Calculated properties

TaNbAl2 (space group P4/mmm) was studied in DFT-r2SCAN, where its Bader volume averaged over Ta sites equals 20.5 Å^3, its Bader volume averaged over Nb sites equals 17.8 Å^3 and its Bader volume averaged over Al sites equals 14.1 Å^3.

Al4ZnSr3O10 (space group Pca2_1) was studied in DFT-r2SCAN, where its Bader volume averaged over Sr sites equals 17.1 Å^3, its Bader volume averaged over Zn sites equals 11.1 Å^3, its Bader volume averaged over Al sites equals 3.5 Å^3 and its Bader volume averaged over O sites equals 17.2 Å^3.

VNi6Rh2 (space group C2/m) was studied in DFT-r2SCAN, where its Bader volume averaged over V sites equals 8.8 Å^3, its Bader volume averaged over Ni sites equals 10.9 Å^3 and its Bader volume averaged over Rh sites equals 14.9 Å^3.

Within DFT-r2SCAN, TaZrMg (space group Cmme) is found to have a Bader volume averaged over Mg sites of 17.9 Å^3, a Bader volume averaged over Zr sites of 24.2 Å^3 and a Bader volume averaged over Ta sites of 20.4 Å^3.

Y2B4C (space group Immm) was studied in DFT-r2SCAN, where its Bader volume averaged over Y sites equals 13.5 Å^3, its Bader volume averaged over B sites equals 10.2 Å^3 and its Bader volume averaged over C sites equals 13.7 Å^3.

Within DFT-r2SCAN, Sn4Ag3MgLa2 (space group P-4m2) is found to have a Bader volume averaged over La sites of 25.4 Å^3, a Bader volume averaged over Mg sites of 7.2 Å^3, a Bader volume averaged over Ag sites of 23.8 Å^3 and a Bader volume averaged over Sn sites of 30.3 Å^3.

Within DFT-r2SCAN, platinum monosilicide (PtSi) (space group P6_3/mmc) is found to have a Bader volume averaged over Pt sites of 20.2 Å^3 and a Bader volume averaged over Si sites of 11.4 Å^3.

AgICl2 (space group C2/m) was studied in r²SCAN+rVV10, where its Bader volume averaged over Ag sites equals 19.4 Å^3, its Bader volume averaged over I sites equals 37.9 Å^3 and its Bader volume averaged over Cl sites equals 25.6 Å^3.